First-principles data

CrGaO$_3$ (No. 155) / r2SCAN / bulk elastic modulus: 237 GPa
rock-salt lutetium monotelluride / r2SCAN / bulk elastic modulus: 72 GPa
C12H19BiN2O4S (Pc) / r2SCAN+rVV10 / bulk elastic modulus: 9 GPa
WTiAs$_2$ (No. 44) / r2SCAN / bulk elastic modulus: 171 GPa
trigonal BaSrAu₂P₂ (P-3m1, no. 164) / r2SCAN / bulk elastic modulus: 67 GPa
CaGeF$_6$ (No. 225) / PBEsol / bulk elastic modulus: 65 GPa
BaIrSi (Cmce) / r2SCAN / bulk elastic modulus: 78 GPa
In$_2$Pd$_2$Y$_3$ (No. 65) / r2SCAN / bulk elastic modulus: 74 GPa